Within HSE06, HfTaCSb (space group P6$_{3}$mc, #186) is found to have a lowest ω$_{opt}$(Γ) (< 0 if imaginary) of 68.51 cm-1.
BaCuP$_{2}$O$_{7}$ (space group P$\bar{1}$, #2) was studied in r2SCAN, where its electron effective mass equals 24.00 m0.
Within r2SCAN, a neutral Ni vacancy in NiPt3Si4 (space group P21/m) (Ni-rich) is found to have an unrelaxed defect formation energy of 1.74 eV and a Δμ$_{tot}$ of 0.0 μ_B.
ML phosphorene on a rhodium (110) electrode was studied in r²SCAN+rVV10 (remark: the sheet didn't stay whole), where its work of separation without relaxation equals 5.492 J/m², its height of the monolayer above the substrate surface equals 1.58 angstrom and its contact work function equals 4.527 eV.
Within r2SCAN, MnCoGa2 (space group I4/mmm) is found to have an ε″ (interband, 3 eV) of 16 and an ε″ (interband, 5 eV) of 10.
Within r²SCAN+U, CaTiF$_{5}$ (space group C2/c, #15) is found to have an electron effective mass of 7.70 m0.
The W$_{\mathrm{B}}$ defect in hexagonal boron nitride was studied in r²SCAN+rVV10 with HSE06 band edges, where its double acceptor level (2−/−) above E$_{v}$ equals 5.42 eV and its double acceptor level (2−/−) below E$_{c}$ equals 0.10 eV.
Within HSE06 with r²SCAN's spin-orbit shift, a vertical ZrSeS/PtTeSe heterostructure of monolayers is found to have a theoretical bandgap of PtTeSe of 1.131 eV and a theoretical bandgap of ZrSeS of 1.376 eV.
Within HSE06, In2AlP3 (space group I-4m2) is found to have a theoretical electronic band gap of 2.10 eV.
Co$_{4}$Al$_{3}$Si (space group P4/mmm, #123) was studied in PBEsol+SOC, where its net magnetic moment μ equals 0.14 μB per atom.
Cs$_{2}$LaMg$_{3}$F$_{12}$ (space group R$\bar{3}$m, #166) was studied in r2SCAN, where its volume equals 16.0 Å^3/atom.
Within HSE06, Ag$_{4}$OF$_{2}$ (space group C2/m, #12) is found to have a theoretical electronic band gap of 0.00 eV.